KSrFe4As4 in C2/m / PBEsol / cell volume 361.6 Å³ / number of atoms in the cell 20
Ti<sub>2</sub>InAl<sub>3</sub> in Cmmm / PBEsol / conventional cell volume 199.7 Å³ / number of formula units Z 2
LaZnSb<sub>2</sub> in P2<sub>1</sub>/c / optB86b-vdW / unit cell volume 425.6 Å³ / number of formula units Z 4
Pb<sub>3</sub>HgSe<sub>4</sub> in R-3m / PBEsol / conventional cell volume (hexagonal axes, 24 atoms) 645.5 Å³
Sc<sub>2</sub>PO in R-3m / r2SCAN / volume of the unit cell (hexagonal axes) 175.8 Å³ / number of formula units Z 3
CSi<sub>2</sub> in Imm2 / SevenNet-l3i5 (machine-learned potential) / unit cell volume 158.6 Å³ / number of atoms in the cell 12
SrCdWMoO<sub>8</sub> in I-4 / r2SCAN / unit cell volume 323.9 Å³ / number of formula units Z 2
MnRhP in Pnma / PET-OMat-S (machine-learned potential) / cell volume (12 atoms) 157.8 Å³
Pb<sub>2</sub>ZrHfO<sub>6</sub> in P4/mmm / MACE-MPA-0 (machine-learned potential) / unit cell volume 146.4 Å³ / number of formula units Z 1 / volume per atom 14.64 Å³
MoRhP in Pnma / PBEsol / unit cell volume 160.0 Å³ / number of formula units Z 4
GeAl2O4 in Ama2 / PBEsol / unit cell volume (28 atoms) 383.8 Å³
Mn4Rh4CoIr3Si4 in P-43m / r2SCAN / conventional cell volume 208.8 Å³ / number of atoms in the cell 16
CsCl-type LaHg in Pm-3m / PET-MAD-S 1.6 (machine-learned potential) / unit cell volume 59.33 Å³ / number of atoms in the cell 2 / volume per atom 29.66 Å³
CsNaCdSnS<sub>4</sub> in I-4 / PET-OMAD-S (machine-learned potential) / cell volume (Z = 2) 451.0 Å³
Ti<sub>4</sub>VC<sub>4</sub> in I4/m / r2SCAN / unit cell volume (18 atoms) 197.5 Å³
Sc<sub>4</sub>C<sub>3</sub> in I-43d / r2SCAN / volume of the unit cell (28 atoms) 373.8 Å³ / volume per atom 13.35 Å³
AgGeSiP<sub>3</sub> in Cm / PBEsol / unit cell volume 238.1 Å³ / number of atoms in the cell 12
Ta<sub>3</sub>CN<sub>2</sub> in P-6m2 / PBEsol / unit cell volume (Z = 1) 65.12 Å³
Ti<sub>4</sub>AuGaC<sub>2</sub> in P-6m2 / r2SCAN / volume of the conventional unit cell (8 atoms) 109.8 Å³
GePb7 in P-43m / SCAN / unit cell volume (Z = 1) 303.1 Å³
RbTe2F9 in P-1 / r²SCAN+rVV10 / cell volume V (Z = 2) 385.0 Å³
GeSc<sub>2</sub>Se<sub>2</sub>Te<sub>2</sub> in R3m / rVV10 / unit cell volume (hexagonal axes, 21 atoms) 571.3 Å³
ThIrSi in I4<sub>1</sub>md / r2SCAN / cell volume (Z = 4) 251.6 Å³
RaPtBr<sub>5</sub>Cl in Cm / PET-MAD-S 1.6 (machine-learned potential) / unit cell volume 507.6 Å³ / number of atoms in the cell 16 / volume per atom 31.73 Å³